Simulation summary

Calculations on Ga3BP4 (#215) with GGA-PBE yield a cell volume of 148.7 Å³ and a number of formula units Z of 1.
Calculations on Ba2Sr2Se3Te (#47) with GGA-PBEsol yield a unit-cell volume (8 atoms) of 275.5 Å³.